First-principles data

crystal  symmetry  system  theory  remark  highest power factor over relaxation time (300 K) [×10¹⁰ W/(m K² s)]  highest power factor over relaxation time (600 K) [×10¹⁰ W/(m K² s)]  highest power factor over relaxation time (900 K) [×10¹⁰ W/(m K² s)]
trigonal SrHfTeO6  P-31c, no. 163  hole transport  r2SCAN with spin–orbit coupling  -  9.8  12  12
cubic Na3Bi  Fm-3m, no. 225  hole transport  r2SCAN with spin–orbit coupling  The undoped crystal's own electrons and holes change the coefficient by 10 μV/K or more up to 10¹⁹ per cm³ at 300 K, up to 10²⁰ at 600 K and up to 10²⁰ at 900 K, and the second set's often at heavier doping and lower temperature too. Those values, of which some even have their sign reversed, hang on the gap, and on giving electrons and holes the same relaxation time. r2SCAN can close a real gap. HSE06 gives these bands no gap  7.1  26  45